First-principles data

Formula	Space group	System	Theory	Remark	Result
Rh2Ir9Pt	P4/mmm	-	r²SCAN	-	n(Rh 4d) per atom summed over filled states 8.1; occupied Rh 4d band centre relative to EF -3.65 eV; n(Ir 5d) per atom summed over filled states 7.8; occupied Ir 5d band centre relative to EF -3.80 eV; n(Pt 5d) per atom summed over filled states 8.8; occupied Pt 5d band centre relative to EF -4.62 eV
ZrSe5	#63	-	r²SCAN+rVV10	-	ratio of bulk to shear moduli (K/G) 2.15; longitudinal sound velocity vL 3.09 km s⁻¹; transverse wave speed cT 1.65 km s⁻¹; average acoustic velocity 1.85 km s⁻¹; characteristic Debye temperature Θ 185 K; minimal lattice thermal conductivity (k_min) 0.40 W m-1 K-1
ordered Hf0.5Zr0.5O2	#7	Al–La defect pair (Al_Hf–La_Hf), an ordered alloy	r²SCAN	-	metastable charge-state transition level (-/2-) referenced to the VBM 0.63 eV
FeVNb2	#123	-	r²SCAN	-	heat of formation 0.04 eV per atom
MnTi6Ge	#59	-	r²SCAN	-	maximum on-site magnetic moment 3.65 μB; magnetization 0.20 T; magnitude of the spin polarization at the Fermi level 24 %; energy change from FM to the most stable non-FM ordering 46 meV per magnetic atom
CaAg2Sn2Cl8	Pnn2	-	HSE	-	calculated direct gap Eg^dir 3.25 eV
CdKRb2H5	#140	-	r²SCAN shifted to the HSE06 gap	-	energy at which direct absorption first reaches 1 per micrometre 4.33 eV; calculated absorption onset energy minus bandgap 0.15 eV; energy at which direct absorption first reaches 10 per micrometre 5.11 eV; direct absorption coefficient at 589 nm 0.00 per μm; theoretical maximum power conversion efficiency of a 0.5 μm thick solar cell from direct absorption 0.0 %
zinc tin phosphide (110) [I-42d] grown on magnesium silicon arsenide (110) [I-42d]	-	-	r²SCAN+rVV10 with HSE06 band edges	this method missed its lab check	band offset VBM(ZnSnP2) − VBM(MgSiAs2) 0.19 eV; band offset CBM(ZnSnP2) − CBM(MgSiAs2) 0.15 eV
BiInCoLa4	#63	-	r²SCAN	-	n(In 5s) per atom summed over filled states 1.3; occupied In 5s band centre relative to EF -4.98 eV; n(In 5p) per atom summed over filled states 2.4; occupied In 5p band centre relative to EF -0.78 eV; n(Bi 6s) per atom summed over filled states 1.6; occupied Bi 6s band centre relative to EF -10.59 eV
As2OSe2	#12	-	HISS	-	calculated minimum direct energy gap 1.766 eV
Pd3Te	Fm-3m	-	r²SCAN	-	free-carrier plasma frequency 5.91 eV; r.m.s. Fermi speed 7.43 ×10⁵ m/s; figure of merit ρ0λ 10.6 ×10⁻¹⁶ Ω m²
SnCu2Y2	#65	-	r²SCAN	-	C44 35.5 GPa; C55 20.6 GPa; C66 48.8 GPa
Pt4Ca2Ge3P	#115	-	r²SCAN	-	heat of formation -0.83 eV per atom
InPtMgCa	#38	-	r²SCAN	-	C44 33.1 GPa; C55 29.4 GPa; C66 54.6 GPa
Ga5Zn3Ba2	#115	-	r²SCAN	-	free-carrier plasma frequency 4.62 eV; r.m.s. Fermi speed 6.89 ×10⁵ m/s; figure of merit ρ0λ 17.0 ×10⁻¹⁶ Ω m²; minimum plasma frequency 3.65 eV; Drude plasma energy (maximum over directions) 5.04 eV; product of bulk resistivity and mean free path (ρ0λ) along the optimal axis 14.0 ×10⁻¹⁶ Ω m²
Bi2MgSnO6	R3	-	r²SCAN	-	static relative permittivity 34.4